Calculated properties

Compound, Symmetry, Theory, Result
AuCu4, I4/mmm, PBEsol, conventional cell volume (Z = 2) 125.6 Å³
RuPt5, P4/mmm, r²SCAN+D3(BJ), conventional cell volume 88.70 Å³; number of atoms in the cell 6; volume per atom 14.78 Å³
GaAlSe3, Cmc2_1, r²SCAN+D3(BJ), conventional cell volume (20 atoms) 454.5 Å³; volume per atom 22.72 Å³
NiS2, Pnnm, OFR2, conventional cell volume 88.01 Å³; number of atoms in the cell 6; volume per atom 14.67 Å³
CaZnSn, P6_3/mmc, r²SCAN, conventional cell volume (Z = 2) 150.2 Å³; volume per atom 25.03 Å³
Sr2MgGa3, Cm, HSE06, conventional cell volume 307.1 Å³; number of atoms in the cell 12
Cs2HgOBr2, C2/m, r²SCAN+rVV10, conventional cell volume 786.7 Å³; number of formula units Z 4; volume per atom 32.78 Å³
lanthanum lutetium oxide (LaLuO3), R-3, MACE-MPA-0 (machine-learned potential), "conventional cell volume (hexagonal axes, 30 atoms) 466.2 Å³"